First-principles data

formula  symmetry  method  result
yttrium bismuth nitride Y3BiN2  I4/mmm  DFT-r2SCAN  total magnetic moment 0.00 μB per formula unit
UTe2Br2  P-1  r2SCAN+rVV10  total spin moment per formula unit 0.00 μB